[r²SCAN+rVV10] Ni2SiTe4 (space group R3m): unit cell volume (hexagonal axes) = 1407 Å³, number of atoms in the cell = 63, volume per atom = 22.34 Å³
[r2SCAN meta-GGA] trigonal InRbAsH (space group P3m1, No. 156): unit cell volume (4 atoms) = 105.2 Å³, volume per atom = 26.30 Å³
[PBE+U] Ba2IrCrO6 (space group Fm-3m): unit cell volume (Z = 4) = 526.0 Å³
[PET-MAD-S 1.6 (machine-learned potential)] In5P3As2 (space group C2): unit cell volume = 535.2 Å³, number of atoms in the cell = 20, volume per atom = 26.76 Å³
[r²SCAN+rVV10] triclinic KGeTaS5 (space group P1, No. 1): unit cell volume (16 atoms) = 385.0 Å³
[r2SCAN meta-GGA] orthorhombic PtPdW (space group Imm2, No. 44): unit cell volume (6 atoms) = 89.94 Å³, volume per atom = 14.99 Å³
[DFT (PBEsol)] rhombohedral CuKRb2Se2 (space group R3m, No. 160): unit cell volume (hexagonal axes) = 617.8 Å³, number of atoms in the cell = 18, volume per atom = 34.32 Å³
[SG4] VIrRh2 (space group P4/mmm): unit cell volume = 53.52 Å³, number of atoms in the cell = 4, volume per atom = 13.38 Å³
[r2SCAN meta-GGA] triclinic Cu5F14 (space group P-1, No. 2): unit cell volume (Z = 1) = 209.6 Å³, volume per atom = 11.03 Å³
[rMS-RPBEl] FeN (space group I4/mmm): unit cell volume = 33.78 Å³, number of formula units Z = 2, volume per atom = 8.445 Å³
[r²SCAN+D3(BJ)] monoclinic Bi2BaO4 (space group C2/m, No. 12): unit cell volume = 530.7 Å³, number of formula units Z = 4
[DFT (PBEsol)] monoclinic TaVGe4 (space group C2/m, No. 12): unit cell volume (12 atoms) = 181.4 Å³